Within r2SCAN meta-GGA, CsRbCaMgSb₂ (Pm) (superlattice period 2 + 2) is found to have a mean distance from Rb to its 9 nearest neighbours of 3.964 Å and a mean distance from Cs to its 9 nearest neighbours of 4.030 Å.